Computed values

KLi$_2$VCl$_6$ in R-3
functional: r2SCAN+U+rVV10
mean K Bader volume: 21.5 Å³
mean Li Bader volume: 3.5 Å³
mean V Bader volume: 9.3 Å³
mean Cl Bader volume: 30.5 Å³

FrTaCl$_6$ in C2/c
functional: r2SCAN+rVV10
mean Fr Bader volume: 39.7 Å³
mean Ta Bader volume: 10.7 Å³
mean Cl Bader volume: 30.2 Å³

SrRh$_2$Bi$_2$ in P2$_1$/m
functional: DFT-r2SCAN
mean Sr Bader volume: 19.8 Å³
mean Rh Bader volume: 23.5 Å³
mean Bi Bader volume: 27.1 Å³

Ti$_2$CrIr$_2$AgAl$_2$ in P-4m2
functional: DFT-r2SCAN
mean Ti Bader volume: 9.3 Å³
mean Cr Bader volume: 13.4 Å³
mean Ir Bader volume: 26.7 Å³
mean Ag Bader volume: 17.6 Å³
mean Al Bader volume: 6.6 Å³

Mg$_2$ZnAl in Cm
functional: DFT-r2SCAN
mean Mg Bader volume: 7.2 Å³
mean Zn Bader volume: 28.8 Å³
mean Al Bader volume: 30.8 Å³

Zr$_2$ZnAl$_3$ in R-3m
functional: DFT-r2SCAN
mean Zr Bader volume: 17.2 Å³
mean Zn Bader volume: 20.1 Å³
mean Al Bader volume: 16.4 Å³

BaCo2In3 in Cmcm
functional: DFT-r2SCAN
mean Ba Bader volume: 28.3 Å³
mean Co Bader volume: 17.1 Å³
mean In Bader volume: 24.8 Å³

C$_4$H$_{12}$Cu$_3$N$_{20}$ in P-1
functional: r2SCAN+rVV10
mean Cu Bader volume: 9.7 Å³
mean C Bader volume: 8.4 Å³
mean N Bader volume: 13.0 Å³
mean H Bader volume: 6.0 Å³

Sr$_2$U$_3$S$_8$ in C2/m
functional: r2SCAN+rVV10
mean Sr Bader volume: 20.6 Å³
mean U Bader volume: 19.7 Å³
mean S Bader volume: 34.1 Å³

Sr$_4$As$_3$ in Pbam
functional: r2SCAN+rVV10
mean Sr Bader volume: 21.0 Å³
mean As Bader volume: 42.8 Å³

AuGaS$_2$ in Pc
functional: DFT-r2SCAN
mean Au Bader volume: 25.1 Å³
mean Ga Bader volume: 13.0 Å³
mean S Bader volume: 25.3 Å³

Ba$_4$Se$_3$ in R-3m
functional: r2SCAN+rVV10
mean Ba Bader volume: 35.5 Å³
mean Se Bader volume: 43.6 Å³